When Ta<sub>2</sub>TiWSi<sub>4</sub> (Pmm2, orthorhombic) is calculated with GGA-PBEsol, the lowest optical phonon at the zone centre (negative if imaginary) is 56.74 cm⁻¹.
When CaP<sub>5</sub> (P2<sub>1</sub>/m, monoclinic) is calculated with r²SCAN, the electrons per atom (filled shells, P 3p) is 3.6 and the band centre from the Fermi level (filled shells, P 3p) is -3.94 eV.
When As on Si's site next to P on Si's site in zinc-blende SiGe (F-43m) (an ordered alloy) is calculated with HSE (remark: As_Si–P_Si can rearrange into a lower defect), the net spin moment (charge +2) is 0 μB.
When CsKInCl<sub>3</sub> (C2/m, monoclinic) is calculated with r²SCAN+rVV10, the electrons per atom (filled shells, In 5p) is 1.1, the electrons per atom (filled shells, Cl 3p) is 5.7 and the band centre from the valence band top (filled shells, Cl 3p) is -2.98 eV.
We ran r²SCAN+rVV10 on C<sub>2</sub>H<sub>4</sub>LiO<sub>5</sub>P (P2<sub>1</sub>/c, monoclinic) and found that its energy above hull is 110 meV/atom, its cohesive energy is 4.76 eV/atom and its density is 1.99 g/cm³.
We ran r²SCAN on Y<sub>7</sub>AgS<sub>5</sub> (Cmcm, orthorhombic) and found that its field gradient Vzz (Ag) is -7.95 ×10²¹ V/m² and its field gradient's asymmetry (Ag) is 0.37.
We ran r²SCAN with spin–orbit coupling on electron carriers in defect chalcopyrite cadmium gallium telluride and found that its Seebeck coefficient at 300 K (doping 1e+18 per cm³) is -458 μV/K, its Seebeck coefficient at 300 K (doping 1e+19 per cm³) is -270 μV/K, its Seebeck coefficient at 300 K (doping 1e+20 per cm³) is -120 μV/K and its Seebeck coefficient at 300 K (doping 1e+21 per cm³) is -47 μV/K.
We ran GGA-PBEsol on Cs<sub>3</sub>ClBr<sub>2</sub> (P-3m1, trigonal) and found that its formation energy is -1.94 eV/atom.
When Er<sub>5</sub>Ga<sub>3</sub> (P6<sub>3</sub>/mcm, hexagonal) is calculated with r²SCAN, the nearest neighbours (Er–Ga) is 2.93 Å.
When TaBr<sub>4</sub>F<sub>6</sub> (P2<sub>1</sub>/c, monoclinic) is calculated with r²SCAN+rVV10, the magnetisation is 0.053 T.
We ran r²SCAN on Y<sub>3</sub>O<sub>2</sub>F<sub>5</sub> (Pnma, orthorhombic) and found that its mean Bader basin volume (Y) is 12.0 Å³, its mean Bader basin volume (O) is 13.5 Å³ and its mean Bader basin volume (F) is 13.3 Å³.
When tungstia (WO<sub>3</sub>) (Pbcm, orthorhombic) is calculated with r²SCAN, the electron mass (along c) is 0.23 m_e, the electron mass (along b) is 0.33 m_e and the electron mass (along a) is 23 m_e. Measurements on WO3 (P21/c) find an electron mass of 0.9 m_e (298 K, approximate value).
When Hf2VB6 (P6/mmm) is calculated with r²SCAN, the field gradient Vzz (Hf) is 9.66 ×10²¹ V/m², the field gradient's asymmetry (Hf) is 0.01, the quadrupole coupling size (Hf) is 787 MHz, the highest NQR line (Hf) is 169 MHz, the field gradient Vzz (V) is -0.89 ×10²¹ V/m² and the field gradient's asymmetry (V) is 0.05.
When BaAl4 (I4/mmm) is calculated with r²SCAN, the resistivity at 300 K (a) is 18 μΩ cm and the resistivity at 300 K (c) is 67 μΩ cm.
When Sr<sub>2</sub>Ag<sub>3</sub>In<sub>4</sub>Ge (P-4m2, tetragonal) is calculated with r²SCAN, the interband ε2 (0.5 eV) is 72, the interband ε2 (0.75 eV) is 62, the interband ε2 (1 eV) is 26, the interband ε2 (1.25 eV) is 18, the interband ε2 (1.5 eV) is 23 and the interband ε2 (2 eV) is 13.
We ran r²SCAN on Ti<sub>4</sub>GaAl<sub>5</sub> (P4/m, tetragonal) and found that its mean Bader charge (Ti) is 0.88 e, its mean Bader charge (Ga) is -1.06 e and its mean Bader charge (Al) is -0.49 e.
We ran r²SCAN on Rh<sub>2</sub>HfGe (Cmcm, orthorhombic) and found that its formation energy is -0.86 eV/atom.
We ran r²SCAN+rVV10 on Ccce AuSn4(010) on Pm-3m BaZrO3(100) (remark: this method failed a lab check: work of separation) and found that its work of separation is 0.668 J/m².
We ran r²SCAN+U on Mg<sub>2</sub>NiF<sub>6</sub> (P4<sub>2</sub>/mnm, tetragonal) (temperature: 300 K) and found that its median free path (heat carriers) is 25 nm, its median speed (heat carriers) is 3.5 km/s and its median lifetime (heat carriers) is 6.6 ps.
When VMoN<sub>2</sub> (Pnnm, orthorhombic) is calculated with HSE, the calculated band gap is 0.00 eV.
We ran rVV10 on C<sub>18</sub>H<sub>12</sub>N<sub>2</sub>O<sub>2</sub> (C2, monoclinic) (under 2 GPa pressure) and found that its volume is 8.8 Å³/atom.
When a hexagonal Hf (0001) contact to trigonal SnSe<sub>2</sub> (0001) is calculated with r²SCAN+rVV10 with HSE06 band edges (remark: this method failed a lab check: a barrier's change between two metals on one substrate), the electron barrier is 0.37 eV and the hole barrier is 0.90 eV.
When free holes in Ca<sub>3</sub>MgSe<sub>4</sub> (P4/mmm, tetragonal) is calculated with r²SCAN with spin–orbit coupling, the Seebeck coefficient at 300 K (doping 1e+18 per cm³) is 484 μV/K, the Seebeck coefficient at 300 K (doping 1e+19 per cm³) is 292 μV/K, the Seebeck coefficient at 300 K (doping 1e+20 per cm³) is 125 μV/K and the Seebeck coefficient at 300 K (doping 1e+21 per cm³) is 26 μV/K.
When ZnAl<sub>2</sub> (P-3m1, trigonal) is calculated with r²SCAN, the interband ε2 (3 eV) is 8.8 and the interband ε2 (5 eV) is 1.5.